DFT results

At the PBEsol+DMFT level, VMoP2 (Pmc21) (2 + 2 superlattice) shows a Sommerfeld coefficient of 6.256 mJ/(mol K²). According to r²SCAN, Sr2Ni2In (C2/c) has a ΔE_hull of 93 meV/atom, an E_coh per atom of 3.22 eV per atom, a Fermi-level density of states of 0.52 per eV per atom, a Sommerfeld constant without mass enhancement of 6.20 mJ/(mol K²) and a crystallographic density D_x of 5.72 g/cm3.